First-principles data

| crystal | space group | case | functional | result |
|---|---|---|---|---|
| Ir₂Zr₂La | I4/mmm | - | r²SCAN | density of states within about 0.2 eV of the Fermi energy 0.710 states/eV per atom; direction-averaged Drude plasma frequency 3.485 eV; free-carrier plasma energy in the ab plane 3.706 eV; ωp ∥ c 2.994 eV; ρ × λ (directional average) 17.09 10⁻¹⁶ Ω m²; product of resistivity and electron mean free path in the ab plane 15.53 10⁻¹⁶ Ω m² |
| Ga₂AgZr | P4/mmm | at 6 GPa | rev-vdW-DF2 | density of states within about 0.2 eV of the Fermi energy 0.349 states/eV per atom; Fermi velocity averaged over the Fermi surface 6.340 10⁵ m/s |
| RhIr₅Ta₂ | Amm2 | - | r²SCAN | density of states within about 0.2 eV of the Fermi energy 0.369 states/eV per atom |
| In3AlN2P2 | Cm | on the lattice of In3AlN2As2 | r²SCAN | density of states within about 0.2 eV of the Fermi energy 0.088 states/eV per atom |
| Sr4Mg3Zn2 | - | (110) film, about 8 Å thick (on the ordered crystal's own axes) | PBEsol | density of states within about 0.2 eV of the Fermi energy 0.983 states/eV per atom |
| Sr4Pd2Au | R-3m | - | PBEsol | density of states within about 0.2 eV of the Fermi energy 0.567 states/eV per atom |
| GaMn₆Ge | P4/mmm | +2% biaxial strain in the (100) plane | r2SCAN+rVV10 | density of states within about 0.2 eV of the Fermi energy 0.689 states/eV per atom; spin polarisation in the vicinity of the Fermi level -9.19 %; maximum spin magnetic moment on a single atom 3.847 Bohr magnetons; total energy per atom referenced to zero strain 4.391 meV per atom; average in-plane normal stress (+ tensile, − compressive) 2.557 GPa |
| ordered W₀.₅Mo₀.₅Rh | Cmmm | - | OFR2 | density of states within about 0.2 eV of the Fermi energy 0.544 states/eV per atom |
| GaIr₂Sc | Fm3̄m | +2% biaxial strain in the (110) plane | r²SCAN | density of states within about 0.2 eV of the Fermi energy 0.137 states/eV per atom; total energy per atom referenced to zero strain 13.36 meV per atom; average in-plane normal stress (+ tensile, − compressive) 6.794 GPa |
| CuAg | P4/mmm | - | LDA | density of states within about 0.2 eV of the Fermi energy 0.286 states/eV per atom; Fermi velocity averaged over the Fermi surface 10.01 10⁵ m/s |
| PdPtIr₃ | R3m | at 2.5 GPa | PBEsol | density of states within about 0.2 eV of the Fermi energy 1.259 states/eV per atom |
| MgCu2In | - | (110) film, about 11 Å thick, with Au for the outermost Cu | r²SCAN | density of states within about 0.2 eV of the Fermi energy 0.292 states/eV per atom |